Crystal & Space group & Theory & DOS near EF (about ±0.2 eV) [states/eV per atom] & Average electron speed at the Fermi level [10⁵ m/s] & Directionally averaged bare plasma frequency [eV] & Intraband plasma energy for polarisation parallel to the basal plane [eV] & c-axis Drude plasma frequency [eV] & (ρλ)_avg over directions [10⁻¹⁶ Ω m²] \\
\hline
TaTiCN & P4/mmm, #123 & r2SCAN & 0.327 & 8.346 & 7.806 & 7.866 & 7.684 & 7.021 \\